Calculated properties

Crystal; Symmetry; Case; Method; Remark; Result
BiInSe₂; R3m, No. 160; electrons as charge carriers; HSE06 + SOC; -; "(S²σ/τ)_max at room temperature 9.5 ×10¹⁰ W/(m K² s); (S²σ/τ)_max at T = 600 K 33 ×10¹⁰ W/(m K² s); (S²σ/τ)_max at T = 900 K 62 ×10¹⁰ W/(m K² s)"
Ag₂SiF₆; C2/m, No. 12; electrons as charge carriers; r2SCAN + SOC; -; "(S²σ/τ)_max at room temperature 3.1 ×10¹⁰ W/(m K² s); (S²σ/τ)_max at T = 600 K 8.7 ×10¹⁰ W/(m K² s); (S²σ/τ)_max at T = 900 K 16 ×10¹⁰ W/(m K² s)"
LaSeF; P63/mmc; electrons; HSE06 + SOC; -; "(S²σ/τ)_max at room temperature 2.4 ×10¹⁰ W/(m K² s); (S²σ/τ)_max at T = 600 K 6.8 ×10¹⁰ W/(m K² s); (S²σ/τ)_max at T = 900 K 13 ×10¹⁰ W/(m K² s)"
Ba₃Sc₂O₅Se; P4/mmm, No. 123; mobile holes (h⁺); HSE06 + SOC; -; maximum S²σ/τ at room temperature for abs(S) ≥ 100 μV/K 4.6 ×10¹⁰ W/(m K² s)
MgAl₂SiN₄; I-42m, No. 121; mobile holes (h⁺); r2SCAN + SOC; -; "(S²σ/τ)_max at room temperature 35 ×10¹⁰ W/(m K² s); (S²σ/τ)_max at T = 600 K 47 ×10¹⁰ W/(m K² s); (S²σ/τ)_max at T = 900 K 51 ×10¹⁰ W/(m K² s)"
Cu2CdSnSe2S2; Fmm2; electrons; r2SCAN + SOC; The undoped crystal's own electrons and holes change the coefficient by 10 μV/K or more up to 10¹⁸ per cm³ at 600 K and up to 10¹⁹ at 900 K, and the second set's often at heavier doping and lower temperature too. Those values hang on the gap, and on giving electrons and holes the same relaxation time. r2SCAN usually makes a gap too narrow. HSE06 gives these bands a gap of 0.82 eV; "maximum S²σ/τ at 600 K for abs(S) ≥ 100 μV/K 2.9 ×10¹⁰ W/(m K² s); maximum S²σ/τ at 900 K for abs(S) ≥ 100 μV/K 8.2 ×10¹⁰ W/(m K² s)"
ZrRhSb; F-43m; electrons; r2SCAN + SOC; The undoped crystal's own electrons and holes change the coefficient by 10 μV/K or more up to 10¹⁸ per cm³ at 900 K, and the second set's often at heavier doping and lower temperature too. Those values hang on the gap, and on giving electrons and holes the same relaxation time. HSE06 gives these bands a gap of 1.49 eV; "(S²σ/τ)_max at room temperature 19 ×10¹⁰ W/(m K² s); (S²σ/τ)_max at T = 600 K 57 ×10¹⁰ W/(m K² s); (S²σ/τ)_max at T = 900 K 95 ×10¹⁰ W/(m K² s)"
monoclinic LaTaO₄; P2₁/c, No. 14; electrons as charge carriers; HSE06 + SOC; -; "(S²σ/τ)_max at room temperature 20 ×10¹⁰ W/(m K² s); (S²σ/τ)_max at T = 600 K 39 ×10¹⁰ W/(m K² s); (S²σ/τ)_max at T = 900 K 53 ×10¹⁰ W/(m K² s)"
tetragonal scheelite BiVO4; I41/a; electrons; HSE06 + SOC; -; "(S²σ/τ)_max at room temperature 21 ×10¹⁰ W/(m K² s); (S²σ/τ)_max at T = 600 K 35 ×10¹⁰ W/(m K² s); (S²σ/τ)_max at T = 900 K 41 ×10¹⁰ W/(m K² s)"
Ba₄Bi₂O₉; P-1, No. 2; mobile holes (h⁺); r2SCAN + SOC; "The undoped crystal's own electrons and holes change the coefficient by 10 μV/K or more up to 10¹⁸ per cm³ at 900 K, and the second set's often at heavier doping and lower temperature too. Those values hang on the gap, and on giving electrons and holes the same relaxation time. r2SCAN usually makes a gap too narrow; The holes are so heavy that they may hop rather than move in bands, which the calculation assumes"; (S²σ/τ)_max at room temperature 2.8 ×10¹⁰ W/(m K² s)
HoP; Fm-3m, No. 225; electrons as charge carriers; r2SCAN + SOC; The undoped crystal's own electrons and holes change the coefficient by 10 μV/K or more up to 10²⁰ per cm³ at 300 K, up to 10²⁰ at 600 K and up to 10²¹ at 900 K, and the second set's often at heavier doping and lower temperature too. Those values hang on the overlap, and on giving electrons and holes the same relaxation time. r2SCAN can close a real gap. In the DFT code and without spin-orbit coupling, HSE06 gives these bands no gap; "(S²σ/τ)_max at room temperature 2.1 ×10¹⁰ W/(m K² s); (S²σ/τ)_max at T = 600 K 7.8 ×10¹⁰ W/(m K² s); (S²σ/τ)_max at T = 900 K 16 ×10¹⁰ W/(m K² s)"
Ba₂ZnAs₂; Ibam, No. 72; electrons as charge carriers; r2SCAN + SOC; The undoped crystal's own electrons and holes change the coefficient by 10 μV/K or more up to 10¹⁹ per cm³ at 900 K, and the second set's often at heavier doping and lower temperature too. Those values hang on the gap, and on giving electrons and holes the same relaxation time. r2SCAN usually makes a gap too narrow. HSE06 gives these bands a gap of 1.11 eV; maximum S²σ/τ at room temperature for abs(S) ≥ 100 μV/K 4.5 ×10¹⁰ W/(m K² s)